First-principles data

1. Cl (P21/c): rev-vdW-DF2 cell volume 106.1 Å³, number of atoms in the cell 4
2. tetragonal Ru4FeAl3 (P4/mmm): PET-OMat-S (machine-learned potential) conventional cell volume (Z = 1) 106.5 Å³
3. orthorhombic Ba2InSbSe5 (Cmc21): r2SCAN+rVV10 unit cell volume (36 atoms) 1077 Å³, volume per atom 29.92 Å³
4. Sn5C (P-3m1): r²SCAN unit-cell volume (48 atoms) 1561 Å³, volume per atom 32.52 Å³